First-principles data

## YCuSn (Pnma)
r2SCAN results
interband part of Im ε(ω) at a photon energy of 0.5 eV: 29
interband part of Im ε(ω) at a photon energy of 0.75 eV: 22
interband part of Im ε(ω) at a photon energy of 1 eV: 21
interband part of Im ε(ω) at a photon energy of 1.25 eV: 19
interband part of Im ε(ω) at a photon energy of 1.5 eV: 26
interband part of Im ε(ω) at a photon energy of 2 eV: 18

## Pd6GeBi2 (No. 71)
r2SCAN results
interband part of Im ε(ω) at a photon energy of 0.5 eV: 62
interband part of Im ε(ω) at a photon energy of 0.75 eV: 41
interband part of Im ε(ω) at a photon energy of 1 eV: 38
interband part of Im ε(ω) at a photon energy of 1.25 eV: 32
interband part of Im ε(ω) at a photon energy of 1.5 eV: 25
interband part of Im ε(ω) at a photon energy of 2 eV: 15